1. YMgSn [I4/mmm]: DFT (r2SCAN) cell volume V 307.0 Å³, number of atoms in the cell 12
2. tetragonal ScZr9Al2 [P4/mmm, no. 123]: DFT (r2SCAN) volume of the conventional unit cell (12 atoms) 262.1 Å³, volume per atom 21.84 Å³
3. monoclinic PbZn3Se2Te2 [Cm, no. 8]: DFT (LDA) unit cell volume 375.9 Å³, number of atoms in the cell 16
4. monoclinic Li5SbO5 [C2/c, no. 15]: DFT (r2SCAN) unit cell volume 457.6 Å³, number of formula units Z 4
5. monoclinic YLu3Sb2Te2 [Cm, no. 8]: r²SCAN+SOC cell volume V (16 atoms) 451.1 Å³
6. monoclinic BaAuBiSe3 [P21/m, no. 11]: PET-OMAD-S (machine-learned potential) unit cell volume (Z = 2) 343.0 Å³, volume per atom 28.58 Å³
7. triclinic AgFe2Mo3O12 [P-1, no. 2]: r²SCAN+U unit-cell volume 513.7 Å³, number of atoms in the cell 36
8. monoclinic Mg4CdO5 [C2/m, no. 12]: DFT (PBEsol) unit-cell volume 203.0 Å³, number of formula units Z 2, volume per atom 10.15 Å³
9. monoclinic Ir3Sn5 [P21/c, no. 14]: DFT (r2SCAN) volume of the conventional unit cell (Z = 8) 1324 Å³, volume per atom 20.68 Å³
10. monoclinic ScInN2 [C2/m, no. 12]: SevenNet-0 (machine-learned potential) unit cell volume 196.2 Å³, number of formula units Z 4
11. hexagonal InAlO3 [P63/mmc, no. 194]: MACE-MPA-0+D3(BJ) (machine-learned potential) unit cell volume 110.3 Å³, number of formula units Z 2, volume per atom 11.03 Å³
12. beta-InSe: PET-MAD-S 1.6+D3(BJ) (machine-learned potential) cell volume (Z = 4) 235.7 Å³